[r2SCAN+U, quasi-harmonic to first order] CaMn4O5 in I-4: average linear thermal expansion coefficient at 300 K (r2SCAN+U) = 1.8 ×10⁻⁶ K⁻¹, r²SCAN+U average coefficient of linear thermal expansion between 300 and 1000 K = 3.2 ×10⁻⁶ K⁻¹, mode-averaged Gruneisen parameter ⟨γ⟩ at T = 300 K calculated with r²SCAN+U = 0.23, isochoric thermal pressure coefficient γV at 300 K from r2SCAN with a Hubbard U correction = 0.57 MPa/K